First-principles data

We ran PBEsol on Zr₃VMoC₅ [Cm] and found that its unit cell volume (Z = 2) is 227.0 Å³.
When Au₃Sn₂Bi [P2₁/m] is calculated with r2SCAN, the conventional cell volume (Z = 2) is 286.6 Å³ and the volume per atom is 23.88 Å³.
When cubic BaCl₂ is calculated with PBE, the unit cell volume (Z = 4) is 405.1 Å³ and the volume per atom is 33.76 Å³.
We ran PBEsol on CoNiB₂ [Amm2] and found that its cell volume is 61.60 Å³ and its number of formula units Z is 2.
When SnBi4Se7 [P-3m1] is calculated with vdW-DF-cx, the conventional cell volume is 340.2 Å³, the number of formula units Z is 1 and the volume per atom is 28.35 Å³.
When FeAlRh2O6 [Pmma] is calculated with r2SCAN+U, the unit-cell volume (20 atoms) is 204.6 Å³ and the volume per atom is 10.23 Å³.
When NbAs [P6₃mc] is calculated with PET-MAD-S 1.6 (machine-learned potential) (remark: doubtful: it relaxed to a cell whose proportions differ from the given one's by over 8%), the unit cell volume is 87.65 Å³, the number of atoms in the cell is 4 and the volume per atom is 21.91 Å³.
We ran HSE06 on CdCN₂ [R3̄m] and found that its unit cell volume (hexagonal axes) is 161.1 Å³ and its number of formula units Z is 3.
When Ba₁₉Se₂₁ [P1̄] is calculated with r2SCAN+rVV10, the cell volume V is 2886 Å³ and the number of atoms in the cell is 80.
We ran r2SCAN on SrMgCu2Ga2 [P-3m1] and found that its cell volume is 117.2 Å³ and its number of atoms in the cell is 6.
We ran LDA on MgCd3SeS3 [R3m] and found that its cell volume V (hexagonal axes) is 578.8 Å³ and its number of formula units Z is 3.
When Nd2(C2O4)3·6H2O [P-1] is calculated with r2SCAN+rVV10, the conventional cell volume (38 atoms) is 381.1 Å³ and the volume per atom is 10.03 Å³.